First-principles data

Q: What does r2SCAN+U give for triclinic Tl₃Cu₂V₂O₈ (No. 2)?
A: The volume of the unit cell (Z = 1) is 265.5 Å³ and the volume per atom is 17.70 Å³.

Q: What does DFT (r2SCAN) give for orthorhombic NiO₂F (No. 20)?
A: The cell volume (Z = 4) is 149.3 Å³.

Q: What does DFT (r2SCAN) give for tetragonal NaZnAs (No. 129)?
A: The unit-cell volume (6 atoms) is 120.4 Å³.

Q: What does HSE06+D3 give for orthorhombic AlAsO₃ (No. 62)?
A: The conventional cell volume is 190.8 Å³ and the number of atoms in the cell is 20.

Q: What does DFT (r2SCAN) give for hexagonal Hf₆MnGe₂ (No. 189)?
A: The unit cell volume is 174.1 Å³ and the number of formula units Z is 1.

Q: What does r2SCAN+rVV10 give for monoclinic LiTlBa₂Mg₄W₂O₈(PO₄)₄ (No. 12)?
A: The conventional cell volume is 1019 Å³ and the number of atoms in the cell is 76.

Q: What does DFT (PBEsol) give for rhombohedral Rh₄BiP₃S₄ (No. 146)?
A: The cell volume (hexagonal axes) is 577.2 Å³ and the number of atoms in the cell is 36.

Q: What does r2SCAN+rVV10 give for monoclinic AuO (No. 12)?
A: The volume of the conventional unit cell is 119.3 Å³ and the number of atoms in the cell is 8.